Simulation summary

At the r²SCAN+rVV10 with HSE06 band edges level, As on Se's site in CdSe (P63mc) (site 2a at 0 0 0.19, in the growth that favours it most) (remark: further charges may be stable) shows an energy of defect formation with the Fermi level at the gap centre of 0.95 eV.
According to r²SCAN with HSE06 band edges, a Zr vacancy defect (Vac_Zr) in PZT 25/75 (Pb₄ZrTi₃O₁₂) (I4mm) (growth conditions most conducive to defect formation) (remark: further charges may be stable) has an energy of defect formation with the Fermi level at the gap centre of 0.01 eV.
According to r²SCAN with HSE06 band edges, a C-for-O substitution (C_O) in tribarium silicate (Ba₃SiO₅) (I4/mcm) (16l site at (0.13, 0.63, 0.34), under the defect's most favorable growth conditions) has an energy of defect formation with the Fermi level at the gap centre of 3.26 eV.
According to r²SCAN with HSE06 band edges, Cl on S's site in NaLuS2 (R-3m) (in the growth that favours it most) (remark: further charges may be stable) has an energy of defect formation with the Fermi level at the gap centre of -0.67 eV.
At the r²SCAN+rVV10 with HSE06 band edges level, F on Se's site in BiSb3Se6 (P21/m) (site 2e at 0.76 0.25 0.24, in the growth that favours it most) shows an energy of defect formation with the Fermi level at the gap centre of 0.59 eV.
At the r²SCAN with HSE06 band edges level, a Ga interstitial (Gaᵢ) in Bi₃Ga₅O₁₂ (Ia-3d) (growth conditions most conducive to defect formation) (remark: further charges may be stable) shows an energy of defect formation with the Fermi level at the gap centre of 4.10 eV.
At the r²SCAN with HSE06 band edges level, an O vacancy defect (Vac_O) in O₄Sn₂Ti (P4₂/mbc) (8g position, fractional coordinates 0.34, 0.84, 0.25, growth environment where the defect forms most readily) (remark: further charges may be stable) shows an energy of defect formation with the Fermi level at the gap centre of 1.29 eV.
At the r²SCAN with HSE06 band edges level, O on Sb's site in Nb2Ir2GaSb (I-42d) (in the growth that favours it most) (remark: further charges may be stable) shows an energy of defect formation with the Fermi level at the gap centre of 5.47 eV.
At the r²SCAN with HSE06 band edges level, a F-for-O substitution (F_O) in LaO₁₂Y₇ (C2/c) (Wyckoff position 8f (0.13, 0.36, 0.03), at the chemical potential limit most favorable to the defect) (remark: further charges may be stable) shows an energy of defect formation with the Fermi level at the gap centre of -1.04 eV.
At the r²SCAN with HSE06 band edges level, interstitial Ca in CaGeO3 (I41/a) (in the growth that favours it most) shows an energy of defect formation with the Fermi level at the gap centre of 3.45 eV.
According to r²SCAN+rVV10 with HSE06 band edges, a Mg-for-Cu substitution (Mg_Cu) in BaCu₂GeSe₄ (P3₁21) (growth conditions most conducive to defect formation) (remark: further charges may be stable) has an energy of defect formation with the Fermi level at the gap centre of 0.84 eV.
According to r²SCAN with HSE06 band edges, N on As's site in Cd2SiAs4 (Pnma) (site 8d at 0.04 -0.01 0.67, in the growth that favours it most) has an energy of defect formation with the Fermi level at the gap centre of 2.88 eV.